{"formula": "hexagonal boron nitride", "case": "interstitial Ti atom (Ti_i)", "xc": "HSE06", "emission width at 300 K (electron capture at charge +2) [eV]": 0.47}